We ran PET-OMAD-S (machine-learned potential) on ScTiCu2Si2 in P21/m and found that its volume of the unit cell is 171.5 Å³ and its number of formula units Z is 2.

When Co2 Fe1 Sn1 in P4/mmm, #123 is calculated with LDA (remark: doubtful: it relaxed to a cell whose proportions differ from the given one's by over 8%), the volume of the unit cell is 49.08 Å³ and the number of formula units Z is 1.

We ran PBEsol on Ba1 Ir1 P1 in Cmce, #64 and found that its volume of the unit cell (Z = 8) is 577.8 Å³ and its volume per atom is 24.07 Å³.

When In2 O3 in P3₁21, #152 is calculated with PBEsol, the volume of the unit cell is 182.6 Å³ and the number of atoms in the cell is 15.

We ran r2SCAN on Co1 Nb1 O4 in C2/m, #12 and found that its volume of the unit cell is 281.3 Å³ and its number of atoms in the cell is 24.

When Ge2 S1 Sb2 Se1 Te3 in Cm, #8 is calculated with PET-MAD-S 1.6 (machine-learned potential), the volume of the unit cell (Z = 2) is 543.8 Å³.

When KPb2SbTe4 in R3m is calculated with r2SCAN+rVV10, the volume of the unit cell (hexagonal axes) is 839.0 Å³ and the number of formula units Z is 3.

We ran PET-MAD-S 1.6 (machine-learned potential) on V in Pm-3n and found that its volume of the unit cell is 108.4 Å³ and its number of atoms in the cell is 8.